DFT results

According to DFT-r2SCAN, amorphous W$_{0.64}$Y$_{0.36}$ alloy (remark: a learned potential made the glass; the alloy has partly unmixed; this method failed its lab check) has a thermal conductivity (electron + phonon) at 600 K of 8.64 W m⁻¹ K⁻¹.
According to r2SCAN+U, double perovskite IrNiLa$_2$O$_6$ has an E(lowest non-altermagnetic order) − E(lowest altermagnetic order) of -4.5 meV per magnetic atom.
According to DFT-r2SCAN, In2Nb3Cl9 [C2/m] has a hole mass along an axis tilted 4° from [101] of 1.9 m_e, a hole effective mass along the b axis of 2.2 m_e and a hole mass along an axis tilted 14° from [10−1] of 5.4 m_e.
At the DFT-PBEsol level, ScLi$_2$RbSb$_2$ [P-3m1] (remark: doubtful) shows a conduction-band effective mass of 0.70 m_e.